{"formula": "Mg2Pd6B", "sg": "Fm-3m", "xc": "PBEsol, quasi-harmonic to first order, at constant pressure, with the electrons' part, if any", "constant-pressure heat capacity at 300 K calculated with PBEsol [J/(mol K)]": 207.9}
{"formula": "SmHfN2", "sg": "R-3m", "xc": "PBEsol, quasi-harmonic to first order, at constant pressure, with the electrons' part, if any", "constant-pressure heat capacity at 300 K calculated with PBEsol [J/(mol K)]": 83.6}
{"formula": "Hf5Si3C", "sg": "P63/mcm", "xc": "PBEsol, quasi-harmonic to first order, at constant pressure, with the electrons' part, if any", "constant-pressure heat capacity at 300 K calculated with PBEsol [J/(mol K)]": 203.4}
{"formula": "TaB", "sg": "Cmcm", "expt.": "heat capacity = 47.34 J/(mol K) (CrB type)", "xc": "PBEsol, quasi-harmonic to first order, at constant pressure", "constant-pressure heat capacity at 300 K calculated with PBEsol [J/(mol K)]": 37.8}
{"formula": "BaSi6", "sg": "Cmcm", "xc": "PBEsol, quasi-harmonic to first order, at constant pressure, with the electrons' part, if any", "constant-pressure heat capacity at 300 K calculated with PBEsol [J/(mol K)]": 156.1}
{"formula": "MgZnMo3N5", "sg": "P3m1", "xc": "PBEsol, quasi-harmonic to first order, at constant pressure, with the electrons' part, if any", "constant-pressure heat capacity at 300 K calculated with PBEsol [J/(mol K)]": 186}
{"formula": "PrGaSb2", "sg": "C2221", "xc": "PBEsol, quasi-harmonic to first order, at constant pressure, with the electrons' part, if any", "constant-pressure heat capacity at 300 K calculated with PBEsol [J/(mol K)]": 99.6}
{"formula": "AcPdSn", "sg": "Pnma", "xc": "PBEsol, quasi-harmonic to first order, at constant pressure, with the electrons' part, if any", "constant-pressure heat capacity at 300 K calculated with PBEsol [J/(mol K)]": 77.1}
{"formula": "Sc4Re5Al3", "sg": "P-6m2", "xc": "PBEsol, quasi-harmonic to first order, at constant pressure, with the electrons' part, if any", "constant-pressure heat capacity at 300 K calculated with PBEsol [J/(mol K)]": 286}
{"formula": "alpha-LiMgP", "xc": "PBEsol, quasi-harmonic to first order, at constant pressure, with the electrons' part, if any", "constant-pressure heat capacity at 300 K calculated with PBEsol [J/(mol K)]": 65.7}
{"formula": "Tl2PbSb", "sg": "P4/nmm", "xc": "PBEsol, quasi-harmonic to first order, at constant pressure, with the electrons' part, if any", "constant-pressure heat capacity at 300 K calculated with PBEsol [J/(mol K)]": 108.4}
{"formula": "Yb3Rh3Ga8", "sg": "Immm", "xc": "PBEsol, quasi-harmonic to first order, at constant pressure, with the electrons' part, if any", "constant-pressure heat capacity at 300 K calculated with PBEsol [J/(mol K)]": 351}